{"formula": "magnesium heptaboride", "sg": "Imma", "xc": "DFT (r2SCAN)", "hole Fröhlich polaron binding energy [meV]": 44, "binding energy Eb of the Frohlich electron polaron [meV]": 34}
{"formula": "Mg3Nb6O11", "sg": "P-3m1", "xc": "DFT (r2SCAN)", "remark": "By 300 K the gap moves by over half of itself, which is too much for a theory of second order", "hole Fröhlich polaron binding energy [meV]": 104, "binding energy Eb of the Frohlich electron polaron [meV]": 83}